First-principles data

compound & space group & method & result \\
\hline
YTiNbO$_6$ & P2$_1$/m & DFT-r2SCAN & unit cell volume (Z = 4) 422.3 Å³ \\
ScCuZnIn & F$\bar{4}$3m & DFT-r2SCAN & unit-cell volume (16 atoms) 269.9 Å³ \\
Sc4InN5 & R-3m & DFT-PBEsol & unit cell volume (hexagonal axes) 342.8 Å³; number of atoms in the cell 30; volume per atom 11.43 Å³ \\
Cs2AgBiCl6 double perovskite & Fm-3m & HSE06+D3 & cell volume 1228 Å³; number of atoms in the cell 40; volume per atom 30.71 Å³ \\
CoPdGeSi & P2$_1$ & MACE-MPA-0 (machine-learned potential) & unit-cell volume 108.3 Å³; number of atoms in the cell 8; volume per atom 13.54 Å³ \\
KAs & P2$_1$2$_1$2$_1$ & DFT-r2SCAN & volume of the unit cell (Z = 8) 502.1 Å³; volume per atom 31.38 Å³ \\
KAsP$_2$O$_8$ & P$\bar{3}$ & DFT-r2SCAN & unit cell volume (12 atoms) 156.4 Å³; volume per atom 13.03 Å³ \\
Ni$_4$P & P$\bar{4}$2$_1$c & DFT-r2SCAN & volume of the unit cell 108.3 Å³; number of atoms in the cell 10 \\
Mg$_5$Zn$_3$O$_8$ & I4/mmm & DFT-r2SCAN & volume of the conventional unit cell 302.7 Å³; number of formula units Z 2; volume per atom 9.460 Å³ \\
hexagonal diamond Si & - & PET-OMat-S (machine-learned potential) & conventional cell volume 81.68 Å³; number of atoms in the cell 4 \\
gamma′-GaSe & R$\bar{3}$m & HSE06+D3(BJ) & unit-cell volume (hexagonal axes) 284.1 Å³; number of atoms in the cell 12 \\
Na$_2$ZrTeO$_6$ & R$\bar{3}$ & DFT-HSE06 & cell volume (hexagonal axes) 358.6 Å³; number of atoms in the cell 30 \\
Si$_4$C$_3$Ge & Pmm2 & DFT-HSE06 & conventional cell volume (8 atoms) 98.49 Å³; volume per atom 12.31 Å³ \\
PdCrPaO$_6$ & P$\bar{3}$1c & DFT-r2SCAN & cell volume 208.1 Å³; number of atoms in the cell 18 \\
TaVPd10 & C2/m & DFT-PBEsol & volume of the unit cell 349.4 Å³; number of formula units Z 2; volume per atom 14.56 Å³ \\
TiNb$_2$Mo$_4$Al & R$\bar{3}$m & DFT-r2SCAN & unit cell volume (hexagonal axes) 385.8 Å³; number of formula units Z 3 \\